Simulation summary

crystal & space group & theory & result \\
\hline
LiGa3 & Pm-3m & vdW-DF-cx & theoretical energy band gap 0.00 eV \\
TcO3F (pertechnetyl fluoride) & No. 14 & r2SCAN+rVV10 with independent particles and HSE06's gap, where absorption reaches 1 per μm & photon energy at α = 1 × 10⁴ cm⁻¹ 3.94 eV \\
TaWNb2 & No. 216 & DFT (PBEsol) & mean atomic volume 17.0 Å^3/atom \\
NaCaSb & No. 216 & r2SCAN with spin-orbit coupling & E_g (r2SCAN+SOC) 1.83 eV \\